DFT results

Within DFT-r2SCAN, Y2CaS3 [P-3m1] is found to have a volume of the unit cell (Z = 1) of 130.0 Å³ and a volume per atom of 21.67 Å³.
Within r2SCAN+rVV10, Ga2ICl7 [C2] is found to have a unit cell volume (20 atoms) of 617.4 Å³.
Within r2SCAN+rVV10, Pb3Ge2Se5 [R-3m] is found to have a unit-cell volume (hexagonal axes) of 779.6 Å³ and a number of atoms in the cell of 30.
SnSiGe2O8 [Imm2] was studied in MACE-MPA-0 (machine-learned potential), where its cell volume V equals 239.7 Å³ and its number of formula units Z equals 2.
Within PW91, gray As is found to have a volume of the conventional unit cell (hexagonal axes) of 137.9 Å³, a number of atoms in the cell of 6 and a volume per atom of 22.98 Å³.
BaCsBr3 [I4/mcm] was studied in DFT-r2SCAN, where its volume of the conventional unit cell (Z = 4) equals 925.4 Å³ and its volume per atom equals 46.27 Å³.
AlGa2N2As [P3m1] was studied in MACE-MPA-0 (machine-learned potential), where its unit-cell volume (Z = 1) equals 86.31 Å³.
KUCuS3 [Cmcm] was studied in DFT-r2SCAN, where its cell volume equals 573.6 Å³ and its number of atoms in the cell equals 24.
Bi2TeO6 [P321] was studied in DFT-r2SCAN, where its unit-cell volume equals 405.5 Å³ and its number of atoms in the cell equals 27.
NbTaC2 [P4/mmm] was studied in DFT-r2SCAN, where its volume of the conventional unit cell (4 atoms) equals 45.20 Å³.
Within PET-OMAD-S (machine-learned potential), AuNiSn [P-62m] is found to have a cell volume V (9 atoms) of 147.7 Å³.
Within r2SCAN+D4, Ta2ZrSe6 [C2/m] is found to have a volume of the conventional unit cell (Z = 2) of 423.5 Å³ and a volume per atom of 23.53 Å³.
Within DFT-r2SCAN, V2SiO5 [P-1] is found to have a cell volume of 330.9 Å³ and a number of formula units Z of 4.
Within r2SCAN+U, Fe3SrO5 [Cmcm] is found to have a unit cell volume of 406.4 Å³, a number of atoms in the cell of 36 and a volume per atom of 11.29 Å³.
Within r2SCAN+rVV10, NbPdBe7 [R-3m] is found to have a unit cell volume (hexagonal axes) of 517.9 Å³ and a number of atoms in the cell of 54.
Within PET-OMAD-S (machine-learned potential), BaTeSe2 [P4mm] is found to have a unit cell volume (Z = 1) of 120.7 Å³ and a volume per atom of 30.17 Å³.
Within PET-MAD-S 1.6 (machine-learned potential), Sn2RhRuBa2 [P-4m2] is found to have a volume of the unit cell (6 atoms) of 172.4 Å³.
Within DFT-r2SCAN, orthorhombic Ca2Ge is found to have a volume of the unit cell (12 atoms) of 333.5 Å³ and a volume per atom of 27.79 Å³.
NaHS3 [P21] was studied in DFT-r2SCAN, where its cell volume (Z = 2) equals 197.2 Å³ and its volume per atom equals 19.72 Å³.
Pb3Ge2Sn [Imm2] was studied in AM05, where its conventional cell volume equals 409.1 Å³ and its number of formula units Z equals 2.
VMn2Si [P4/mmm] was studied in DFT-r2SCAN (remark: doubtful), where its cell volume V equals 44.94 Å³ and its number of formula units Z equals 1.
Within SevenNet-0 (machine-learned potential), anatase HfO2 [I41/amd] is found to have a unit cell volume of 170.8 Å³, a number of formula units Z of 4 and a volume per atom of 14.23 Å³.
LiBeP [F-43m] was studied in DFT-HSE06, where its unit cell volume (12 atoms) equals 152.8 Å³.
Within DFT-r2SCAN, RuZr5 [C2/m] is found to have a unit cell volume (Z = 2) of 254.6 Å³.